r2SCAN meta-GGA run on AlBBaO4 (space group Cm, #8) finished: unit cell volume = 189.7 Å³, number of formula units Z = 2
HSE06+D3(BJ) run on AlGa3I4S4 (space group Cm, #8) finished: volume of the conventional unit cell = 672.8 Å³, number of formula units Z = 2
PET-OMat-S (machine-learned potential) run on MoMn2Al (space group Fm-3m) finished: volume of the unit cell (16 atoms) = 205.3 Å³
MACE-MPA-0 (machine-learned potential) run on Al4GeO8 (space group C2/m, #12) finished: volume of the conventional unit cell = 265.5 Å³, number of atoms in the cell = 26
MS-PBEl run on AlMgPt2 (space group P4/mmm, #123) finished: unit cell volume (4 atoms) = 59.74 Å³
r2SCAN+rVV10 run on geikielite (MgTiO3) (space group R-3) finished: volume of the unit cell (hexagonal axes) = 304.8 Å³, number of atoms in the cell = 30
r2SCAN meta-GGA run on SrSc4Si5O17 (space group P21/m) finished: volume of the conventional unit cell = 639.4 Å³, number of formula units Z = 2
r2SCAN+D3(BJ) run on Cu2Pd3 (space group I4/mmm, #139) finished: volume of the conventional unit cell (Z = 2) = 133.2 Å³
r2SCAN+SOC run on CsH4Pt2Rb3 (space group Amm2, #38) finished: unit-cell volume = 481.9 Å³, number of atoms in the cell = 20
PBE+D3(BJ) run on Hf2Se6Zr (space group P-3m1, #164) finished: unit cell volume = 218.7 Å³, number of atoms in the cell = 9
r2SCAN meta-GGA run on AuPd3Sb6Sn2 (space group R-3, #148) finished: volume of the unit cell (hexagonal axes) = 854.6 Å³, number of formula units Z = 3
HSE06 hybrid DFT run on Co3CuW2 (space group R-3m, #166) (remark: doubtful: the cells may be in different spin or electronic states, so their differences needn't come from the stated change) finished: cell volume V (hexagonal axes, Z = 3) = 228.3 Å³, volume per atom = 12.68 Å³
r2SCAN meta-GGA run on CuLiO (space group I4/mmm, #139) finished: volume of the unit cell (24 atoms) = 269.3 Å³
r2SCAN meta-GGA run on AlLaPd4Sc2 (space group R-3m, #166) finished: volume of the conventional unit cell (hexagonal axes, 24 atoms) = 465.8 Å³
HSE06+D3 run on BiFNiO2 (space group Cm, #8) finished: cell volume V (20 atoms) = 255.0 Å³
r2SCAN+rVV10 run on Se (space group Cmcm, #63) finished: unit-cell volume = 233.8 Å³, number of atoms in the cell = 8, volume per atom = 29.22 Å³